Calculated properties

With LDA, we obtain for delta-YH2 a unit-cell volume of 133.8 Å³ and a number of atoms in the cell of 12.

With r²SCAN, we obtain for Rh1 Tc1 Zr2 [#225] a unit cell volume of 281.1 Å³ and a number of formula units Z of 4.